Calculated properties

K2Mn2C12O12·2H2O [P21/c] | r²SCAN+rVV10 | C 2p orbital occupancy per atom 2.1 | occupied C 2p band center relative to the valence band maximum -6.67 eV | O 2p orbital occupancy per atom 4.8 | occupied O 2p band center relative to the valence band maximum -5.08 eV
RbTlRe2O8 [P-3m1] | r²SCAN+rVV10 | V/N 22.7 Å³ per atom